DFT results

Task: estimate the DFT (r2SCAN) result for Y4Pd3 in R-3m.
Answer: imaginary part of the dielectric constant due to interband transitions at 3 eV 5.4 and imaginary part of the dielectric constant due to interband transitions at 5 eV 7.5

Task: estimate the DFT (r2SCAN) result for Ba2PdGa3Al4 in P-4m2.
Answer: imaginary part of the dielectric constant due to interband transitions at 3 eV 17 and imaginary part of the dielectric constant due to interband transitions at 5 eV 6.1

Q: What does DFT (r2SCAN) give for TiRh in Cmmm?
A: The imaginary part of the dielectric constant due to interband transitions at 3 eV is 21 and the imaginary part of the dielectric constant due to interband transitions at 5 eV is 12.

Task: estimate the DFT (r2SCAN) result for HfZrNbAu in P4mm.
Answer: imaginary part of the dielectric constant due to interband transitions at 3 eV 13 and imaginary part of the dielectric constant due to interband transitions at 5 eV 11

Task: estimate the DFT (r2SCAN) result for tau-Hf2Ni21B6.
Answer: imaginary part of the dielectric constant due to interband transitions at 3 eV 13 and imaginary part of the dielectric constant due to interband transitions at 5 eV 9.2

Q: What does DFT (r2SCAN) give for BaIr2Zn in R3m?
A: The imaginary part of the dielectric constant due to interband transitions at 3 eV is 9.8 and the imaginary part of the dielectric constant due to interband transitions at 5 eV is 7.2.

Task: estimate the DFT (r2SCAN) result for ScTi3 in Pmmn.
Answer: imaginary part of the dielectric constant due to interband transitions at 0.5 eV 52, imaginary part of the dielectric constant due to interband transitions at 0.75 eV 45, imaginary part of the dielectric constant due to interband transitions at 1 eV 33, imaginary part of the dielectric constant due to interband transitions at 1.25 eV 30, imaginary part of the dielectric constant due to interband transitions at 1.5 eV 29 and imaginary part of the dielectric constant due to interband transitions at 2 eV 25

Q: What does DFT (r2SCAN) give for Nb2SiC in P6_3/mmc?
A: The imaginary part of the dielectric constant due to interband transitions at 3 eV is 16 and the imaginary part of the dielectric constant due to interband transitions at 5 eV is 12.

Task: estimate the DFT (r2SCAN) result for HfTa2Al2 in P4/mbm.
Answer: imaginary part of the dielectric constant due to interband transitions at 0.5 eV 24, imaginary part of the dielectric constant due to interband transitions at 0.75 eV 23, imaginary part of the dielectric constant due to interband transitions at 1 eV 24, imaginary part of the dielectric constant due to interband transitions at 1.25 eV 17, imaginary part of the dielectric constant due to interband transitions at 1.5 eV 16 and imaginary part of the dielectric constant due to interband transitions at 2 eV 14

Task: estimate the DFT (r2SCAN) result for Ba3Mg7Zn2 in R-3m.
Answer: imaginary part of the dielectric constant due to interband transitions at 0.5 eV 97, imaginary part of the dielectric constant due to interband transitions at 0.75 eV 52, imaginary part of the dielectric constant due to interband transitions at 1 eV 36, imaginary part of the dielectric constant due to interband transitions at 1.25 eV 24, imaginary part of the dielectric constant due to interband transitions at 1.5 eV 19 and imaginary part of the dielectric constant due to interband transitions at 2 eV 13

Q: What does DFT (r2SCAN) give for HfZr2C3 in P-3m1?
A: The imaginary part of the dielectric constant due to interband transitions at 3 eV is 10 and the imaginary part of the dielectric constant due to interband transitions at 5 eV is 9.6.

Task: estimate the DFT (r2SCAN) result for La2Ru2Cu in Immm.
Answer: imaginary part of the dielectric constant due to interband transitions at 0.5 eV 42, imaginary part of the dielectric constant due to interband transitions at 0.75 eV 36, imaginary part of the dielectric constant due to interband transitions at 1 eV 31, imaginary part of the dielectric constant due to interband transitions at 1.25 eV 26, imaginary part of the dielectric constant due to interband transitions at 1.5 eV 25 and imaginary part of the dielectric constant due to interband transitions at 2 eV 25

Task: estimate the DFT (r2SCAN) result for Ca2RhC2 in P-3m1.
Answer: imaginary part of the dielectric constant due to interband transitions at 0.5 eV 6.2, imaginary part of the dielectric constant due to interband transitions at 0.75 eV 7.2, imaginary part of the dielectric constant due to interband transitions at 1 eV 12, imaginary part of the dielectric constant due to interband transitions at 1.25 eV 7.6, imaginary part of the dielectric constant due to interband transitions at 1.5 eV 5.3 and imaginary part of the dielectric constant due to interband transitions at 2 eV 9.8

Task: estimate the DFT (r2SCAN) result for TiRhAu in Imm2.
Answer: imaginary part of the dielectric constant due to interband transitions at 0.5 eV 40, imaginary part of the dielectric constant due to interband transitions at 0.75 eV 34, imaginary part of the dielectric constant due to interband transitions at 1 eV 24, imaginary part of the dielectric constant due to interband transitions at 1.25 eV 14, imaginary part of the dielectric constant due to interband transitions at 1.5 eV 13 and imaginary part of the dielectric constant due to interband transitions at 2 eV 24

Task: estimate the DFT (r2SCAN) result for SrPtSn3 in I4mm.
Answer: imaginary part of the dielectric constant due to interband transitions at 3 eV 14 and imaginary part of the dielectric constant due to interband transitions at 5 eV 6.3

Task: estimate the DFT (r2SCAN) result for Y3RhAg2 in Cmmm.
Answer: imaginary part of the dielectric constant due to interband transitions at 3 eV 7.3 and imaginary part of the dielectric constant due to interband transitions at 5 eV 8.9

Task: estimate the DFT (r2SCAN) result for Y4AsS3 in I4/mmm.
Answer: imaginary part of the dielectric constant due to interband transitions at 0.5 eV 14, imaginary part of the dielectric constant due to interband transitions at 0.75 eV 3.4, imaginary part of the dielectric constant due to interband transitions at 1 eV 1.5, imaginary part of the dielectric constant due to interband transitions at 1.25 eV 0.97, imaginary part of the dielectric constant due to interband transitions at 1.5 eV 0.92 and imaginary part of the dielectric constant due to interband transitions at 2 eV 0.85

Task: estimate the DFT (r2SCAN) result for β1-NiZn in P4/mmm.
Answer: imaginary part of the dielectric constant due to interband transitions at 0.5 eV 29, imaginary part of the dielectric constant due to interband transitions at 0.75 eV 19, imaginary part of the dielectric constant due to interband transitions at 1 eV 18, imaginary part of the dielectric constant due to interband transitions at 1.25 eV 20, imaginary part of the dielectric constant due to interband transitions at 1.5 eV 19 and imaginary part of the dielectric constant due to interband transitions at 2 eV 13

Q: What does DFT (r2SCAN) give for Pd9Bi2Sb in P4/mmm?
A: The imaginary part of the dielectric constant due to interband transitions at 3 eV is 11 and the imaginary part of the dielectric constant due to interband transitions at 5 eV is 7.3.

Q: What does DFT (r2SCAN) give for La2Pd5Zn4 in Fmmm?
A: The imaginary part of the dielectric constant due to interband transitions at 3 eV is 11 and the imaginary part of the dielectric constant due to interband transitions at 5 eV is 6.4.

Q: What does DFT (r2SCAN) give for Nb5ZnB2 in I4/mcm?
A: The imaginary part of the dielectric constant due to interband transitions at 3 eV is 19 and the imaginary part of the dielectric constant due to interband transitions at 5 eV is 12.

Q: What does DFT (r2SCAN) give for ZrTiRh in Imma?
A: The imaginary part of the dielectric constant due to interband transitions at 3 eV is 18 and the imaginary part of the dielectric constant due to interband transitions at 5 eV is 11.

Q: What does DFT (r2SCAN) give for Hf2Ni2Ir in P4/mbm?
A: The imaginary part of the dielectric constant due to interband transitions at 3 eV is 16 and the imaginary part of the dielectric constant due to interband transitions at 5 eV is 12.

Q: What does DFT (r2SCAN) give for MnAuAl in P4/mmm?
A: The imaginary part of the dielectric constant due to interband transitions at 3 eV is 9.5 and the imaginary part of the dielectric constant due to interband transitions at 5 eV is 8.0.

Q: What does DFT (r2SCAN) give for Ga3Al5 in Cmmm?
A: The imaginary part of the dielectric constant due to interband transitions at 0.5 eV is 138, the imaginary part of the dielectric constant due to interband transitions at 0.75 eV is 56, the imaginary part of the dielectric constant due to interband transitions at 1 eV is 35, the imaginary part of the dielectric constant due to interband transitions at 1.25 eV is 39, the imaginary part of the dielectric constant due to interband transitions at 1.5 eV is 49 and the imaginary part of the dielectric constant due to interband transitions at 2 eV is 21.

Task: estimate the r2SCAN+rVV10 result for Ba2InBi2 in P4/mbm.
Answer: imaginary part of the dielectric constant due to interband transitions at 0.5 eV 18, imaginary part of the dielectric constant due to interband transitions at 0.75 eV 18, imaginary part of the dielectric constant due to interband transitions at 1 eV 16, imaginary part of the dielectric constant due to interband transitions at 1.25 eV 15, imaginary part of the dielectric constant due to interband transitions at 1.5 eV 15 and imaginary part of the dielectric constant due to interband transitions at 2 eV 14

Task: estimate the DFT (r2SCAN) result for Li2BaMg2Si2 in R-3m.
Answer: imaginary part of the dielectric constant due to interband transitions at 3 eV 17 and imaginary part of the dielectric constant due to interband transitions at 5 eV 5.7

Q: What does DFT (r2SCAN) give for MgGa3 in Pm-3m?
A: The imaginary part of the dielectric constant due to interband transitions at 3 eV is 8.3 and the imaginary part of the dielectric constant due to interband transitions at 5 eV is 1.8.

Q: What does DFT (r2SCAN) give for ScRuPdAl in P4mm?
A: The imaginary part of the dielectric constant due to interband transitions at 0.5 eV is 33, the imaginary part of the dielectric constant due to interband transitions at 0.75 eV is 38, the imaginary part of the dielectric constant due to interband transitions at 1 eV is 45, the imaginary part of the dielectric constant due to interband transitions at 1.25 eV is 34, the imaginary part of the dielectric constant due to interband transitions at 1.5 eV is 28 and the imaginary part of the dielectric constant due to interband transitions at 2 eV is 16.

Q: What does DFT (r2SCAN) give for LaPtZn2 in Cmcm?
A: The imaginary part of the dielectric constant due to interband transitions at 0.5 eV is 66, the imaginary part of the dielectric constant due to interband transitions at 0.75 eV is 36, the imaginary part of the dielectric constant due to interband transitions at 1 eV is 29, the imaginary part of the dielectric constant due to interband transitions at 1.25 eV is 22, the imaginary part of the dielectric constant due to interband transitions at 1.5 eV is 19 and the imaginary part of the dielectric constant due to interband transitions at 2 eV is 22.

Task: estimate the DFT (r2SCAN) result for CaLaNi2 in Amm2.
Answer: imaginary part of the dielectric constant due to interband transitions at 3 eV 13 and imaginary part of the dielectric constant due to interband transitions at 5 eV 3.9

Q: What does DFT (r2SCAN) give for PtCu5Au4 in P4/mmm?
A: The imaginary part of the dielectric constant due to interband transitions at 0.5 eV is 84, the imaginary part of the dielectric constant due to interband transitions at 0.75 eV is 40, the imaginary part of the dielectric constant due to interband transitions at 1 eV is 19, the imaginary part of the dielectric constant due to interband transitions at 1.25 eV is 11, the imaginary part of the dielectric constant due to interband transitions at 1.5 eV is 10 and the imaginary part of the dielectric constant due to interband transitions at 2 eV is 12.